Calculated properties

compound; space group; functional; result
Pt3S; I4/mmm; r2SCAN+rVV10; "volume of the conventional unit cell 270.7 Å³; number of formula units Z 4"
Mo2TaVC2; Cm; r2SCAN+SOC; volume of the conventional unit cell (Z = 2) 149.7 Å³
NaDyPd6O8; Pm-3; r2SCAN; "volume of the conventional unit cell 190.2 Å³; number of formula units Z 1; volume per atom 11.89 Å³"
C; Fd-3m; rVV10; "volume of the conventional unit cell 46.03 Å³; number of atoms in the cell 8; volume per atom 5.754 Å³"
Ti2CoZn2; I4/mmm; r2SCAN; "volume of the conventional unit cell 143.4 Å³; number of atoms in the cell 10; volume per atom 14.34 Å³"
TlAc3O6; R-3; r2SCAN; "volume of the conventional unit cell (hexagonal axes) 1139 Å³; number of formula units Z 6"
Li2TaNbO6; Amm2; PBEsol; volume of the conventional unit cell (20 atoms) 277.8 Å³
Hf2NbIn; Cmcm; PET-OMat-S (machine-learned potential); "volume of the conventional unit cell 333.7 Å³; number of atoms in the cell 16"